(111) InZn4Tb5 surface [P4/mmm]; DFT-r2SCAN; surface formation energy: 1.2 J m-2
(331) ordered CdSe0.875S0.125 surface [F-43m]; DFT-r2SCAN; surface formation energy: 0.5 J m-2
(0001) Zr8N9 surface [P-3m1]; DFT-r2SCAN; surface formation energy: 0.4 J m-2
(001) Al2Ba3Se6 surface [C2/c], top layer Ba, then Se; r2SCAN+rVV10; surface formation energy: 0.6 J m-2
(10-10) Sn3Mg6Sr2 surface [P-62m], d_slab = 14.9 Å; DFT-PBEsol; surface formation energy: 0.6 J m-2
(111) Cu3Ge2Ta2O12 surface [Pn-3]; r2SCAN+U; surface formation energy: 1.6 J m-2
(100) IrYGe2 surface [Immm], top layer IrYGe2, then IrYGe2; DFT-r2SCAN; surface formation energy: 1.5 J m-2
(001) Ru2LaGe2 surface [I4/mmm]; DFT-r2SCAN; surface formation energy: 1.1 J m-2
(111) Ag4Mg8Ca surface [I4/mmm]; DFT-r2SCAN; surface formation energy: 0.9 J m-2
Ca2Mg4Zn [R-3m], (0001) surface, 14.8 Å film; DFT-HSE06 (remark: doubtful: it includes the strain energy of another functional's geometry); surface formation energy: 0.6 J m-2
(10-1) Ba2Te7O16 surface [C2]; DFT-r2SCAN; surface formation energy: 0.3 J m-2
(0001) RuCo2Mg3 surface [P-3m1]; DFT-r2SCAN; surface formation energy: 1.1 J m-2
La5P4Se [Immm], (001) surface, ending in half a plane of LaSe over P; r2SCAN+rVV10; surface formation energy: 1.1 J m-2
(101) In2Pd8Se surface [P4/mmm], top layer half a plane of Pd, then Pd and Pd; DFT-r2SCAN; surface formation energy: 1.3 J m-2
(110) SnBa3N surface [P4/mmm]; DFT-r2SCAN (remark: perhaps lowered by a distortion); surface formation energy: 0.5 J m-2
(01-18) GeSbTe3 surface [R3m]; r2SCAN+rVV10; surface formation energy: 0.3 J m-2
Ru2Co3 [C2/m], (100) surface, 3.6 Å film; r2SCAN+rVV10 (remark: doubtful: it includes the strain energy of another functional's geometry); surface formation energy: 2.9 J m-2
BiZrO4 [P2/c], (011) surface; DFT-r2SCAN (remark: may be polar); surface formation energy: 0.8 J m-2
GeSi7 [I-42m], (100) surface; r2SCAN+rVV10; surface formation energy: 1.6 J m-2
(001) ε-InAu3 surface; DFT-PBEsol; surface formation energy: 0.7 J m-2
(111) ordered Hf0.5Zr0.5O2 surface [P21]; DFT-r2SCAN; surface formation energy: 1.4 J m-2
(010) Ba2GeS4 surface [Pnma], top layer S, then Ba2GeS2; r2SCAN+rVV10; surface formation energy: 0.5 J m-2
Hf2TaW3 [P63/mmc], (11-21) surface; DFT-r2SCAN; surface formation energy: 3.1 J m-2
(11-24) hexagonal NiMnGe surface [P63/mmc]; DFT-r2SCAN (remark: perhaps lowered by a distortion); surface formation energy: 1.3 J m-2
(221) Ga7Y2 surface [C2/m]; DFT-r2SCAN; surface formation energy: 0.9 J m-2
(10-12) Th2La3Ge3 surface [P63/mcm]; DFT-r2SCAN; surface formation energy: 1.0 J m-2
(010) Mo3V surface [Immm], d_slab = 10.9 Å; PET-MAD-S 1.6 (machine-learned potential); surface formation energy: 3.0 J m-2
(100) W5V4 surface [I4/mmm], d_slab = 9.2 Å; DFT (LDA) (remark: doubtful: it includes the strain energy of another functional's geometry); surface formation energy: 3.9 J m-2
Zr4Co2In5 [P2/m], (10-1) surface; DFT-r2SCAN; surface formation energy: 1.2 J m-2
(010) MoAgNaO4 surface [Imma]; DFT-r2SCAN; surface formation energy: 0.6 J m-2
Ta2NiRu [Cmcm], (010) surface; DFT-r2SCAN; surface formation energy: 2.4 J m-2
(010) CdCu2SiTe2Se2 surface [Fmm2], top layer half a plane of Cu, then Te; r2SCAN+rVV10; surface formation energy: 0.7 J m-2